Q: What does SevenNet-0+D3(BJ) (machine-learned potential) give for orthorhombic Zn₂CdO₃ (space group Cmc2₁)?
A: The maximum zone-centre vibrational frequency of the computational cell is 517.0 cm-1 and the alloy formation enthalpy from the P63mc parent compounds ZnO and CdO is -2.445 meV/atom.

Task: estimate the TASK result for CuTlGeS4 (space group I-4) (on the lattice of CuInGeS4).
Answer: calculated band gap 1.15 eV

Task: estimate the r2SCAN+D3(BJ)-ATM result for Ba2AlTaO6 (space group Fm-3m) (remark: without LO-TO splitting).
Answer: highest optical phonon frequency at Γ 788 cm-1

Task: estimate the r2SCAN+rVV10 with HSE06 band edges result for the v_Al defect in orthorhombic Ba₂AlSbSe₅ (space group Cmc2₁) (remark: further charges may be stable).
Answer: 300 K emission peak width (FWHM) for capture of a CBM electron by the -2 charge state 0.37 eV